Calculated properties

* Zr2Ni12P7 [P-6]: r²SCAN imaginary part of the interband dielectric function averaged over 800–2500 nm 43.4, average 700–1350 nm optical absorption per particle volume for a small spherical nanoparticle in water 5.8 μm² per μm³, average 400–700 nm optical absorption per particle volume for a small spherical nanoparticle in water 15.4 μm² per μm³